Calculated properties

| crystal | symmetry | method | net magnetic moment [μB per atom] |
|---|---|---|---|
| Pt5 Ru1 | C2/m | r2SCAN | 0.0 |
| Mg1 O20 Ru4 Sr10 | I4/m | r2SCAN | 0.0 |